DFT results

## Na2B2S5 [Pnma]
DFT-r2SCAN results
C44: 3.3 GPa
C55: 17.1 GPa
C66: 3.0 GPa

## Ca2LaIn3 [Cmmm]
DFT-r2SCAN results
d_NN(Ca–In): 3.28 Å
d_NN(La–In): 3.37 Å

## PdIr3Se8 [C2/m]
r²SCAN+rVV10 results
orbital-resolved DOS at E_F for Pd 4d (eV⁻¹ per Pd atom): 0.12
orbital-resolved DOS at E_F for Ir 5d (eV⁻¹ per Ir atom): 0.66
orbital-resolved DOS at E_F for Se 4p (eV⁻¹ per Se atom): 0.37

## PtIn4 [I4/mmm]
DFT-r2SCAN results
ω_p: 6.71 eV
√⟨v_F²⟩: 9.88 ×10⁵ m/s
product of resistivity and mean free path: 11.2 ×10⁻¹⁶ Ω m²
minimum plasma energy ħω_p: 6.70 eV
maximum plasma frequency: 6.72 eV
best-axis ρλ: 11.2 ×10⁻¹⁶ Ω m²

## LaAu(CO3)2 [C2/c]
DFT-r2SCAN results
highest polar LO phonon frequency: 1635 cm^-1

## Hg2Zn3Se2Te3 [Cm], neutral O interstitial defect, 30 atoms/cell
DFT-PBEsol results
calculated energy separation between the highest filled and lowest empty states: 0.000 eV

## CeMnPuO6 [P42nm]
r²SCAN+U results
energy above the convex hull: 192 meV atom⁻¹
theoretical density: 7.10 g/cc

## Ca(OH)F [Pmn21]
DFT-r2SCAN results
conduction-band effective mass along a: 0.53 m0
electron effective mass along [001]: 0.54 m0
m_e* along b: 0.56 m0

## Nowotny–Juza LiCdP
vdW-DF-cx results
calculated direct gap E_g^dir: 0.62 eV
observed: band gap = 1.3 eV (half-Heusler)

## BaS2 [C2/c], P on the S site
DD-RSH-CAM results
charge-state transition level (+/0) referenced to the VBM: 0.96 eV
donor ionization energy (+/0): 2.50 eV
acceptor ionization energy (0/-): 2.05 eV
charge-state transition level (0/-) under the CBM: 1.42 eV

## non-crystalline Si0.59H0.29C0.12 (ρ = 2.250 g/cm³)
r²SCAN+rVV10 results
remark: a learned potential made the glass; the alloy has partly unmixed; this method failed its lab check; its conductivities tend to be low
Allen–Feldman κ at 600 K: 0.661 W/m·K

## MgPb3Sn2Se6 [P3m1]
vdW-DF2 results
hole effective mass (harmonic mean over directions): 0.156 m0

## CrRuRh2 [I4/mmm], 99Ru nuclear gamma resonance (NGR) spectrum
DFT-r2SCAN results
Ru IS vs. Ru metal: -0.01 mm/s
e²qQ for Ru: -0.03 mm/s
principal component of the electric field gradient at the ruthenium site: -0.44 ×10²¹ V/m²
η_Q(Ru): 0.00

## KNiAl2(PO4)3·2H2O [C2/c], at 300 K
r²SCAN+U results
lattice contribution to the thermal conductivity along b within one grain of size 100 nm: 1.6 W/m·K
grain-interior phonon thermal conductivity parallel to c at 100 nm grain size: 2.0 W/m·K

## MgZn2O3 [Pmn21], (010) surface, 9.6 Å film
AM05 results
conduction band minimum below the vacuum level: 3.2 eV

## Ga2Al8P4Sb5As [C2]
B3LYP results
calculated bandgap: 1.9 eV

## pyrochlore Y2Ge2O7(331) slab [Fd-3m]
DFT-r2SCAN results
remark: may be polar
surface formation energy: 1.6 J/m2

## BaMn2Bi2 [P-3m1]
r²SCAN+rVV10 results
formation energy: -0.5 eV/atom

## Co(H3PO4)2(H2PO4)2 [P-1]
DFT-HSE06 results
calculated direct gap E_g^dir: 5.03 eV

## Lu6IrTeSe [P-62c]
DFT-PBEsol results
V/N: 23 Å^3/atom

## Li2O2 [P-6m2], free holes
HSE06 + SOC results
Seebeck coefficient S at T = 300 K and doping concentration 1e+18 cm⁻³: 673 uV/K
Seebeck coefficient S at T = 300 K and doping concentration 1e+19 cm⁻³: 476 uV/K
Seebeck coefficient S at T = 300 K and doping concentration 1e+20 cm⁻³: 284 uV/K
Seebeck coefficient S at T = 300 K and doping concentration 1e+21 cm⁻³: 117 uV/K

## Y5AgSe8 [F-43m]
r²SCAN+rVV10 and r²SCAN results
conduction-band Fröhlich electron–phonon coupling constant: 1.38
conduction-band polaron binding energy: 39 meV
electron polaron mass: 0.71 m0
hole polaron coupling constant (Froehlich alpha): 2.35
binding energy of the hole polaron: 67 meV
hole effective mass including the polaron correction: 3.1 m0

## TiNbMoGe [P4mm]
DFT-PBEsol results
elastic Debye temperature θ_D: 428.8 K

## Heusler Co2ZrSn [Fm-3m]
DFT-r2SCAN results
absorption cross section per unit volume of a small sphere in water from 400 to 700 nm: 6.5 μm²/μm³
absorption cross section per unit volume of a small sphere in water from 700 to 1350 nm: 2.7 μm²/μm³

## TmLuCu2O2Se2 [P4mm]
DFT-r2SCAN results
effective mass of electrons in the (001) plane: 0.21 m0
electron effective mass along [001]: 0.37 m0

## MgGeTeO6 [P-31c], vacant Ge site, equilibrated with the crystal's decomposition phases
r²SCAN with HSE06 band edges results
E_form at the VBM (q = +1): 5.56 eV
E_form at the VBM (q = 0): 7.33 eV
E_form at the VBM (q = -2): 12.45 eV
E_form at the VBM (q = -3): 15.35 eV
E_form at the VBM (q = -4): 19.38 eV

## Sr2RuPtIn4 [Amm2]
DFT-r2SCAN results
d_NN(Ru–In): 2.77 Å
d_NN(Pt–In): 2.81 Å
d_NN(Sr–Ru): 3.08 Å
d_NN(Sr–Pt): 3.11 Å

## Na2Cu2Si4O11·2H2O [P-1]
DFT-HSE06 results
calculated direct gap E_g^dir: 4.50 eV

## brookite TiO2 [Pbca]
DFT-r2SCAN results
modulus of rigidity: 90 GPa
Young's modulus: 236 GPa
observed: TiO2 (rutile, P42/mnm): shear modulus = 115 GPa (isotropic average); TiO2 (tetragonal): Young's modulus = 287 GPa (polycrystal, 293 K)

## NbIrCuGa [F-43m]
DFT-r2SCAN results
d_NN(Ir–Ga): 2.67 Å
d_NN(Nb–Cu): 2.67 Å
d_NN(Nb–Ir): 2.67 Å

## TaNbNi(010) slab [Fddd], 6.3 Å thick film
DFT-r2SCAN results
workfunction: 4.3 eV

## K3TlBr4 [I4/mmm]
r²SCAN shifted to the HSE06 gap + SOC results
refractive index perpendicular to the c axis at 589 nm: 1.88
index of refraction for c-polarized light (589 nm): 1.82